Calculations on HLiSn in P2_1/m, #11 with vdW-DF yield a theoretical band gap of 0.0 eV.
Calculations on indium(II) sulfide in Immm, #71 with r2SCAN+rVV10 yield an EFG tensor eigenvalue Vzz for In of -16.9 ×10²¹ V/m², an In quadrupolar asymmetry parameter ηQ of 0.85, a size of the In NMR quadrupolar coupling CQ of 315 MHz, a highest In NQR frequency of 49.3 MHz, an EFG tensor eigenvalue Vzz for S of -3.32 ×10²¹ V/m² and a S quadrupolar asymmetry parameter ηQ of 0.41.
Calculations on hole-type charge carriers in protactinium(V) oxybromide in C2/m, #12 with HSE06 with spin–orbit coupling yield a maximum power factor divided by relaxation time at 300 K of 7.5 ×10¹⁰ W/(m K² s), a maximum power factor divided by relaxation time at 600 K of 12 ×10¹⁰ W/(m K² s) and a maximum power factor divided by relaxation time at 900 K of 16 ×10¹⁰ W/(m K² s).
Calculations on R-3m PtCoO2(11-20) on P63mc BeO(11-20) with r2SCAN+rVV10 (remark: this method failed a lab check: work of separation) yield an ideal work of separation (W_sep) of 0.811 J/m^2.
With r2SCAN+rVV10, we obtain for C14H14AgClN4O4 in P-1, #2 an average Bader charge of Ag of 0.60 e, an average Bader charge of C of 0.30 e, an average Bader charge of O of -1.06 e, an average Bader charge of N of -1.30 e, an average Bader charge of H of 0.10 e and an average Bader charge of Cl of 3.30 e.
Calculations on BaFe4O12Sb2 in I4/m, #87 with r2SCAN+U yield an EFG tensor eigenvalue Vzz for Sb of 4.84 ×10²¹ V/m², a Sb quadrupolar asymmetry parameter ηQ of 0.24, a size of the Sb NMR quadrupolar coupling CQ of 63.5 MHz and a highest Sb NQR frequency of 18.8 MHz.
Calculations on ordered CuTe0.5Se1.5 in Cc, #9 with r²SCAN yield a volume per atom of 23 Å³ per atom.
Calculations on a small electron polaron in triclinic ruthenium tetraphosphide with r²SCAN (remark: no self-trapped carrier was found) yield a trapping energy of 0.00 eV.
With r²SCAN, we obtain for K2Hg7 in P-3m1 a CIE 1976 lightness of 72, an a* (CIELAB colour) of 0.00, a CIE b* of -6 and a chroma C* of 6.
Calculations on the (11-22) surface of SrSnTeO6 in P312 (ending in O over O) with r²SCAN yield a theoretical Eg(surface) of 2.48 eV.
With r²SCAN, we obtain for B4ErFe in Pbam, #55 an average Bader charge of Er of 1.71 e, an average Bader charge of Fe of 0.47 e and an average Bader charge of B of -0.55 e.
With r²SCAN, we obtain for MgAgIn in P-62m an orbital-resolved DOS at EF for Ag 4d (eV⁻¹ per Ag atom) of 0.040, an orbital-resolved DOS at EF for In 5s (eV⁻¹ per In atom) of 0.11 and an orbital-resolved DOS at EF for In 5p (eV⁻¹ per In atom) of 0.43.
With r²SCAN, we obtain for Li2UPd5 in I4/mmm an EFG tensor eigenvalue Vzz for Li of -0.03 ×10²¹ V/m².
Calculations on tetragonal CsN3 in I4/mcm (temperature: 600, bands: hse06, carriers: holes, doping: 19) with strained cells' levels (r2SCAN, without spin-orbit coupling) yield a valence-band deformation potential of 0.6 eV.
With r2SCAN+rVV10+SOC, we obtain for C3HfZr2 (10-10) in P-3m1, #164 (14.2 Å thick) a theoretical band gap of 0.0 eV.
Calculations on n-type carriers in BiHf2InPd2 in I-42d, #122 with HSE06 with spin–orbit coupling yield a thermopower S with 1e+18 carriers/cm³ at 300 K of -505 μV K⁻¹, a thermopower S with 1e+19 carriers/cm³ at 300 K of -313 μV K⁻¹, a thermopower S with 1e+20 carriers/cm³ at 300 K of -147 μV K⁻¹ and a thermopower S with 1e+21 carriers/cm³ at 300 K of -36 μV K⁻¹.